La-Pt-Al compound LaPt4Al3 [R-3m, #166]; DFT (LDA); volume of the conventional unit cell (hexagonal axes) 410.4 Å³; number of formula units Z 3